DFT results

Crystal & Symmetry & Theory & Result \\
\hline
Ni2Pd4AgBi & #123 & PET-OMat-S (machine-learned potential) & volume of the unit cell 125.1 Å³; number of atoms in the cell 8; volume per atom 15.63 Å³ \\
Nb2Ga4C5 & #166 & r2SCAN meta-GGA & volume of the unit cell (hexagonal axes) 389.7 Å³; number of atoms in the cell 33 \\
Na8Ta9N18 & #12 & r2SCAN meta-GGA & volume of the unit cell (70 atoms) 858.9 Å³; volume per atom 12.27 Å³ \\
Cd2NiH4 & #65 & r2SCAN meta-GGA & volume of the unit cell 287.2 Å³; number of atoms in the cell 28 \\